Calculated properties

Task: estimate the HSE06 hybrid DFT result for NaGaTe2 [I4/mcm].
Answer: unit cell volume 464.3 Å³, number of formula units Z 4 and volume per atom 29.02 Å³

Task: estimate the DFT-LDA result for h-BN.
Answer: unit cell volume 34.46 Å³ and number of atoms in the cell 4